{"formula": "Tl2B2Se7", "sg": "C2/c", "xc": "r²SCAN+rVV10 and r²SCAN", "ν of the strongest IR band [1/cm]": 626, "absolute infrared intensity of the most intense band [km/mol]": 341, "total infrared intensity [km/mol]": 1143, "maximum polar-mode LO frequency ωLO [1/cm]": 658}
{"formula": "CuSc5Se8", "sg": "F-43m", "xc": "r2SCAN", "ν of the strongest IR band [1/cm]": 195, "absolute infrared intensity of the most intense band [km/mol]": 3780, "total infrared intensity [km/mol]": 6231, "maximum polar-mode LO frequency ωLO [1/cm]": 308}
{"formula": "BaVSbO6", "sg": "P-31c", "xc": "r2SCAN", "ν of the strongest IR band [1/cm]": 289, "absolute infrared intensity of the most intense band [km/mol]": 2784, "total infrared intensity [km/mol]": 9444, "maximum polar-mode LO frequency ωLO [1/cm]": 705}
{"formula": "Al5P3Se3", "sg": "Pmm2", "xc": "r2SCAN", "ν of the strongest IR band [1/cm]": 433, "absolute infrared intensity of the most intense band [km/mol]": 1088, "total infrared intensity [km/mol]": 4782, "maximum polar-mode LO frequency ωLO [1/cm]": 486}
{"formula": "orthorhombic lanthanum titanium trioxide", "xc": "PBEsol+U", "ν of the strongest IR band [1/cm]": 341, "absolute infrared intensity of the most intense band [km/mol]": 692, "total infrared intensity [km/mol]": 5214, "maximum polar-mode LO frequency ωLO [1/cm]": 656}
{"formula": "SnTa3(PO4)6", "sg": "R3", "xc": "PBEsol+U", "ν of the strongest IR band [1/cm]": 939, "absolute infrared intensity of the most intense band [km/mol]": 13432, "total infrared intensity [km/mol]": 44587, "maximum polar-mode LO frequency ωLO [1/cm]": 1221}
{"formula": "Sr5Al2F16", "sg": "Ccce", "xc": "r2SCAN", "ν of the strongest IR band [1/cm]": 624, "absolute infrared intensity of the most intense band [km/mol]": 828, "total infrared intensity [km/mol]": 5925, "maximum polar-mode LO frequency ωLO [1/cm]": 685}
{"formula": "SrMgSi2P4", "sg": "I-4", "xc": "r2SCAN", "ν of the strongest IR band [1/cm]": 449, "absolute infrared intensity of the most intense band [km/mol]": 1420, "total infrared intensity [km/mol]": 4681, "maximum polar-mode LO frequency ωLO [1/cm]": 534}
{"formula": "WO(SO4)2", "sg": "P2_1/c", "xc": "r²SCAN+rVV10 and r²SCAN", "ν of the strongest IR band [1/cm]": 1376, "absolute infrared intensity of the most intense band [km/mol]": 831, "total infrared intensity [km/mol]": 7353, "maximum polar-mode LO frequency ωLO [1/cm]": 1436}
{"formula": "ZnCrTi(PO4)3", "sg": "R3c", "xc": "r²SCAN+U and HSE06", "ν of the strongest IR band [1/cm]": 985, "absolute infrared intensity of the most intense band [km/mol]": 3864, "total infrared intensity [km/mol]": 21052, "maximum polar-mode LO frequency ωLO [1/cm]": 1287}
{"formula": "FeGeS", "sg": "P2_1/c", "xc": "r2SCAN", "ν of the strongest IR band [1/cm]": 223, "absolute infrared intensity of the most intense band [km/mol]": 620, "total infrared intensity [km/mol]": 2294, "maximum polar-mode LO frequency ωLO [1/cm]": 427}
{"formula": "Sr4FeNbO8", "sg": "Cmmm", "xc": "r²SCAN+U and HSE06", "ν of the strongest IR band [1/cm]": 322, "absolute infrared intensity of the most intense band [km/mol]": 3159, "total infrared intensity [km/mol]": 15222, "maximum polar-mode LO frequency ωLO [1/cm]": 756}
{"formula": "tetragonal red lead", "xc": "r2SCAN", "ν of the strongest IR band [1/cm]": 351, "absolute infrared intensity of the most intense band [km/mol]": 1352, "total infrared intensity [km/mol]": 5468, "maximum polar-mode LO frequency ωLO [1/cm]": 554}
{"formula": "cesium silver antimony chloride double perovskite", "sg": "Fm-3m", "xc": "r²SCAN+rVV10 and r²SCAN", "ν of the strongest IR band [1/cm]": 196, "absolute infrared intensity of the most intense band [km/mol]": 2140, "total infrared intensity [km/mol]": 2473, "maximum polar-mode LO frequency ωLO [1/cm]": 263}
{"formula": "SrPdF4", "sg": "I4/mcm", "xc": "r2SCAN", "ν of the strongest IR band [1/cm]": 477, "absolute infrared intensity of the most intense band [km/mol]": 389, "total infrared intensity [km/mol]": 1246, "maximum polar-mode LO frequency ωLO [1/cm]": 561}
{"formula": "YWN3", "sg": "Cmcm", "xc": "r2SCAN", "ν of the strongest IR band [1/cm]": 612, "absolute infrared intensity of the most intense band [km/mol]": 3526, "total infrared intensity [km/mol]": 9261, "maximum polar-mode LO frequency ωLO [1/cm]": 981}